Computed values

With r²SCAN, we obtain for CoCr2Se3S (space group Cm) a Co phonon band center of 132 cm^-1, a Cr phonon band center of 218 cm^-1, a Se phonon band center of 161 cm^-1 and a S phonon band center of 271 cm^-1.
Calculations on N(i) in hafnon (HfSiO4) with HSE06 yield a full width at half maximum of the emission band at 300 K for electron capture at charge 0 of 0.90 eV.